DFT results

Crystal	Symmetry	Method	Result
Sr₂CaS₃	Immm	r2SCAN+rVV10	unit-cell volume (12 atoms) 309.4 Å³
PtSnS₃	Pnma	r2SCAN+rVV10	conventional cell volume (Z = 4) 413.6 Å³
RuNiGaAl	P4mm	PET-OMAD-S (machine-learned potential)	unit cell volume 50.32 Å³; number of atoms in the cell 4
IrAl₃	P6₃/mmc	PET-OMat-S (machine-learned potential)	unit cell volume 125.1 Å³; number of formula units Z 2
HfInTe2	R-3m	DFT-PBEsol	cell volume (hexagonal axes) 372.0 Å³; number of atoms in the cell 12
GaS	R3m	DFT (LDA)	cell volume V (hexagonal axes) 246.6 Å³; number of atoms in the cell 12
MnBe5	P-3m1	DFT (r2SCAN)	cell volume (12 atoms) 103.4 Å³
HfTi₂	P6̄2m	PET-OMat-S (machine-learned potential)	unit-cell volume 114.8 Å³; number of formula units Z 2; volume per atom 19.13 Å³
InB2N3	P63/m	rVV10	conventional cell volume 138.0 Å³; number of atoms in the cell 12; volume per atom 11.50 Å³
SnGe₅N₈	Pm	HSEsol+SOC	volume of the conventional unit cell 178.2 Å³; number of formula units Z 1; volume per atom 12.73 Å³
Pd₃Hf	Pm3̄m	BEEF-vdW	volume of the conventional unit cell (Z = 1) 65.52 Å³; volume per atom 16.38 Å³
Y₃InS₆	Pnnm	hybrid DFT (HSE06)	unit cell volume 848.4 Å³; number of atoms in the cell 40